Within r2SCAN+U, La9Ni5O19 (space group Fmm2) is found to have a nearest neighbours (Ni–O) of 1.88 Å and a nearest neighbours (La–O) of 2.31 Å.

Within r2SCAN meta-GGA, Ti2Pd2SnGe (space group Pm) is found to have a nearest neighbours (Ti–Pd) of 2.52 Å, a nearest neighbours (Pd–Ge) of 2.56 Å and a nearest neighbours (Pd–Sn) of 2.63 Å.